Crystal	Symmetry	Method	Calculated band gap [eV]
LiLaO2	P2_1/c	DFT-HSE06	5.24